First-principles data

Within WC, InGaSbAs [P3m1] (remark: doubtful: it includes the strain energy of another functional's geometry) is found to have an enthalpy of formation of -0.11 eV atom⁻¹.
Within r2SCAN meta-GGA, K2Li12Te7 [P-3] is found to have an enthalpy of formation of -1.19 eV atom⁻¹.
KCu2H3P2O8F2 [C2/m, #12] was studied in r2SCAN+U, where its enthalpy of formation equals -1.91 eV atom⁻¹.
Within r2SCAN+SOC, BaAgZn2 [R3m] is found to have an enthalpy of formation of -0.21 eV atom⁻¹.
Within r2SCAN+U, CeCr2VO6 [R3] is found to have an enthalpy of formation of -2.72 eV atom⁻¹.
A random solid solution of Mn0.25Ni0.75WO4 [P2/c, #13] was studied in r2SCAN+U, where its enthalpy of formation equals -2.02 eV atom⁻¹.
ferruccite (sodium tetrafluoroborate) was studied in MACE-MPA-0 (a learned potential that was trained on PBE), at its own relaxed structure and not DFT's, where its enthalpy of formation equals -2.93 eV atom⁻¹. When it is measured, the formation enthalpy is -1844.7 kJ/mol (298 K).
Within r2SCAN meta-GGA, MnFeGa2 [I4/mmm] is found to have an enthalpy of formation of -0.17 eV atom⁻¹.
Within r2SCAN meta-GGA, Hf3Co2Ni3 [P-62m, #189] is found to have an enthalpy of formation of -0.28 eV atom⁻¹.
BaCdP [C2/m, #12] was studied in r2SCAN+rVV10, where its enthalpy of formation equals -0.88 eV atom⁻¹.
Within GAM, NaLuBi2O6 [R3, #146] (remark: doubtful: it includes the strain energy of another functional's geometry) is found to have an enthalpy of formation of -1.54 eV atom⁻¹.
ZrNbCGe [P-3m1, #164] was studied in DFT (PBEsol), where its enthalpy of formation equals -0.77 eV atom⁻¹.
La2In [Pnma, #62] was studied in r2SCAN meta-GGA, where its enthalpy of formation equals -0.49 eV atom⁻¹.
Within r2SCAN meta-GGA, PdPt14Al [Amm2, #38] is found to have an enthalpy of formation of -0.15 eV atom⁻¹.
LiNd2FeO6 [R-3, #148] was studied in r2SCAN+U, where its enthalpy of formation equals -2.70 eV atom⁻¹.
W2Al3C5 [R-3m, #166] was studied in DFT (PBEsol), where its enthalpy of formation equals 0.24 eV atom⁻¹.
Within PBEsol+SOC, HfAl2Si [I-4m2, #119] is found to have an enthalpy of formation of -0.42 eV atom⁻¹.
Within r2SCAN+U, RbCu2F4 [C2/c, #15] is found to have an enthalpy of formation of -2.01 eV atom⁻¹.
Zr3S2Se4 [P-3m1] was studied in r2SCAN meta-GGA (remark: doubtful: it includes the strain energy of another functional's geometry), where its enthalpy of formation equals -1.66 eV atom⁻¹.
Y10RuIn3 [P6_3/mmc, #194] was studied in r2SCAN meta-GGA, where its enthalpy of formation equals -0.42 eV atom⁻¹.
LiLuSn [P63mc] was studied in r2SCAN meta-GGA, where its enthalpy of formation equals -0.67 eV atom⁻¹.
CaMgTiO4 [Pnma, #62] was studied in r2SCAN meta-GGA, where its enthalpy of formation equals -3.24 eV atom⁻¹.
Within r2SCAN+rVV10, ReIr2 [P63/mmc] is found to have an enthalpy of formation of -0.17 eV atom⁻¹.
Within r2SCAN meta-GGA, Y2PtGa10 [I4/mmm, #139] is found to have an enthalpy of formation of -0.49 eV atom⁻¹.
TiNbMoSi5 [P4/mmm, #123] was studied in PET-OMat-S (machine-learned potential) (remark: doubtful: it relaxed to a cell whose proportions differ from the given one's by over 8%), where its enthalpy of formation equals -0.03 eV atom⁻¹.
Sc3Ga [Immm, #71] was studied in r2SCAN meta-GGA, where its enthalpy of formation equals -0.38 eV atom⁻¹.
Within r2SCAN meta-GGA, BaIr2SnSb [P21/m] is found to have an enthalpy of formation of -0.52 eV atom⁻¹.
Ba3CaTc2O9 [P-3m1, #164] was studied in r2SCAN meta-GGA, where its enthalpy of formation equals -2.59 eV atom⁻¹.
Within r2SCAN meta-GGA, BaPb2HgF8 [Pmmm, #47] is found to have an enthalpy of formation of -2.72 eV atom⁻¹.
Mg9FeO10(OH)2 [P3m1, #156] was studied in r2SCAN+rVV10, where its enthalpy of formation equals -2.56 eV atom⁻¹.
CsLiYBr5 [C2/c] was studied in r2SCAN+rVV10, where its enthalpy of formation equals -2.01 eV atom⁻¹.
Within DFT-LDA, V2Ir3Zn [P4/mmm] (remark: doubtful: it includes the strain energy of another functional's geometry) is found to have an enthalpy of formation of -0.46 eV atom⁻¹.